formula, symmetry, case, method, remark, result
LuKTe2, R-3m, -, r²SCAN+rVV10, -, electron mass (in the ab plane) 0.38 m_e; electron mass (along c) 0.76 m_e
PdY2O4, Pbca, at 600 K, r2SCAN, -, lattice thermal conductivity 4.1 W/(m K); isotopically pure lattice thermal conductivity 4.2 W/(m K); lattice thermal conductivity in 100 nm grains 3.6 W/(m K); lattice thermal diffusivity 1.4 mm²/s; isochoric heat capacity 2.97 MJ/(m³ K); heat capacity weighted anharmonic linewidth percent of frequency 4.3
BiLaSrBaO6, P-1, -, r2SCAN, -, electron effective mass 0.61 electron masses
Al2InCa6, Immm, -, r2SCAN, -, states at the Fermi level 0.61 per eV per atom
LiMnRuO6, C2, -, r2SCAN, -, electron effective mass 5.70 electron masses
ReB, Pnma, -, TM, -, volume 10.1 Å³ per atom
Zn2Au2Ba3P4, P-3m1, "Cu incorporated on the Zn sublattice (Cu(Zn)), 1 in 8", LDA, doubtful: it includes the strain energy of another functional's geometry, substitution energy 0.39 eV
ordered InP0.25As0.25Sb0.5, R3m, at 1.5 GPa, r2SCAN, -, lattice constant a 4.401 Å; lattice constant c 43.24 Å; density 5.554 g/cm³; mean distance to the nearest neighbour 2.654 Å; shortest distance from In to its first shell of neighbours 2.551 Å; longest distance from In to its first shell of neighbours 2.810 Å
Hg4Cd2S3Se3, Cm, -0.8% biaxial strain in the (100) plane, Stillinger-Weber (force field), -, volume 26.3 Å³ per atom
Al3PAsSb, C222, "neutral antisite P on the As sublattice (P(As)), 72-atom cell, from the pure elements", PBEsol+D3, doubtful: it includes the strain energy of another functional's geometry, formation energy -0.13 eV
B-type erbium monosilicate, -, -, r2SCAN, -, electron mass (at 13° from c) 0.50 m_e; electron mass (across that direction) 0.53 m_e
BaSbSe2F, P-1, -, r²SCAN + SOC, "The undoped crystal's own electrons and holes change the coefficient by 10 μV/K or more up to 10¹⁸ per cm³ at 900 K, and the second set's often at heavier doping and lower temperature too. Those values hang on the gap, and on giving electrons and holes the same relaxation time. r2SCAN usually makes a gap too narrow. HSE06 gives these bands a gap of 1.77 eV", undoped conductivity over relaxation time (900 K) 0.0035 ×10¹⁸ per Ω m s
BeK4P2, R-3m, -, r²SCAN+rVV10, -, density 1.71 g/cm³; energy above competing phases -57 meV/atom; cohesive energy 2.62 eV/atom
ThSrAs2, R-3m, -, r²SCAN+rVV10 shifted to the HSE06 gap, -, refractive index at long wavelengths 3.36; electronic permittivity 11.3; refractive index at 589 nm 3.47; birefringence at long wavelengths 0.258; birefringence at 589 nm 0.504; onset of direct absorption at 1 per μm 1.17 eV
AlFeO2Cl2, Pmm2, -, r²SCAN+U+rVV10, -, hole density of states mass 4.4 m_e; effective density of valence states at 300 K 2.3e+20 per cm³; distance to the next valence band of its spin 0.31 eV
Rh2Mn3Te8, C2/m, -, r²SCAN+rVV10, -, volume 25.8 Å³ per atom